Simulation summary

Au4 Co1 Cu1 Ni2 (P4mm, #99) was studied in HSE06 (remark: doubtful: the cell isn't fully relaxed), where its volume of the unit cell (8 atoms) equals 120.8 Å³.
Mn1 P1 (Pnma, #62) was studied in PBEsol, where its cell volume equals 92.54 Å³ and its number of formula units Z equals 4.